Simulation summary

Calculations on Ta₃Cr₃N (space group Fd3̄m, no. 227) with r2SCAN yield a phonon free energy at 50 K of 45 meV/atom, a phonon free energy at 100 K of 43 meV/atom, a phonon free energy at 200 K of 30 meV/atom, a phonon free energy at 298 K of 7 meV/atom, a phonon free energy at 600 K of -103 meV/atom and a phonon free energy at 1000 K of -308 meV/atom. Calculations on Ni₃InGa₂ (space group P2₁2₁2₁, no. 19) with PBEsol yield a theoretical band-gap energy of 0.00 eV. Calculations on Fe₅NiRh₂ (space group I4/mmm, no. 139) with r2SCAN yield a bulk resistivity times mean free path along the axis where the product is largest of 14.6 ×10⁻¹⁶ Ω m² and a spin polarization P of the electric current of 73 %. Calculations on Sc₆SbP₂S₃ (space group C2/m, no. 12) with r2SCAN yield a Sc-3d N(E_F) per eV per Sc atom of 0.63, a Sb-5s N(E_F) per eV per Sb atom of 0.004, a Sb-5p N(E_F) per eV per Sb atom of 0.13, a P-3p N(E_F) per eV per P atom of 0.048 and a S-3p N(E_F) per eV per S atom of 0.058. With r2SCAN, we obtain for La₂Pd₃AgP₄ (space group P4̄m2, no. 115) a stiffness coefficient c11 of 176 GPa, a stiffness coefficient c12 of 90.1 GPa, a stiffness coefficient c13 of 91.7 GPa, a stiffness coefficient c33 of 181 GPa, a stiffness coefficient c44 of 54.7 GPa and a stiffness coefficient c66 of 35.1 GPa. Calculations on Ba₂MgGa₃ (space group Cm, no. 8) with r2SCAN yield a real permittivity ε′ at 633 nm of 5.1 and an ε″(633 nm) of 23. Calculations on Sr₂Pd₃Au₄ (space group Fmmm, no. 69) with r2SCAN yield a ⟨q_Bader⟩(Sr) of 1.42 e, a ⟨q_Bader⟩(Pd) of -0.30 e and a ⟨q_Bader⟩(Au) of -0.49 e. Calculations on electrons in BiScTe3 (space group R3m) with r²SCAN+SOC (remark: The undoped crystal's own electrons and holes change the coefficient by 10 μV/K or more up to 10¹⁹ per cm³ at 300 K, up to 10¹⁹ at 600 K and up to 10²⁰ at 900 K, and the second set's often at heavier doping and lower temperature too. Those values, of which some even have their sign reversed, hang on the gap, and on giving electrons and holes the same relaxation time. r2SCAN usually makes a gap too narrow. HSE06 gives these bands a gap of 0.02 eV) yield a thermoelectric power (TEP) at 600 K with doping of 1e+19 per cubic centimetre of -54 uV/K and a thermoelectric power (TEP) at 600 K with doping of 1e+20 per cubic centimetre of -110 uV/K. With r2SCAN, we obtain for Ba₄Pb₂Ga₃Ta₃O₁₈ (space group Imm2, no. 44) a mean atomic volume of 12.9 A^3/atom. Calculations on C₆H₄BCl₃N₂Se (space group C2/m, no. 12) with r²SCAN+rVV10 yield a bulk modulus B_0 of 13 GPa. With r2SCAN, we obtain for HfNbN (space group P3m1, no. 156) a ΔE_f of -1.20 eV atom⁻¹. Calculations on RbCr₃O₈ (space group C2/m, no. 12) with r²SCAN+U yield a bandgap pressure coefficient α_P of 19.2 meV/GPa, a theoretical slope of E_g versus the natural logarithm of volume of -0.48 eV, a theoretical derivative of the smallest direct gap with respect to ln V of 0.16 eV, a log-log slope of magnetic moment versus volume of -0.05 and a K of 25.0 GPa. With r²SCAN with HSE06 band edges, we obtain for a fluorine-for-oxygen substitution in CuInW₂O₈ (space group C2/c, no. 15) (on the 8f position with (x, y, z) = (0.13, 0.32, 0.1)) a (+/0) CTL above the VBM of 1.21 eV and a (+/0) CTL below the CBM of 0.47 eV. Calculations on kyanite (Al₂SiO₅) with r²SCAN shifted to the HSE06 gap yield a direct absorption onset at α = 1 μm⁻¹ of 8.04 eV, a theoretical onset–gap separation (E_onset − E_gap) of 0.34 eV, a direct absorption onset at α = 10 μm⁻¹ of 8.90 eV, an optical absorption coefficient for vertical transitions at a wavelength of 589 nm of 0.00 per μm and an ideal solar cell efficiency η (thickness L = 0.5 μm, direct absorption) of 0.0 %. With HSE06, we obtain for MgPt2Ga (space group Fm-3m) a ΔE_f of -0.85 eV atom⁻¹. Calculations on a lithium-for-zinc substitution in CdZnS₂ (space group Pmc2₁, no. 26) with HSE06 (remark: further charges may be stable) yield a (+/-) CTL above the VBM of 0.20 eV and a (+/-) CTL below the CBM of 2.42 eV.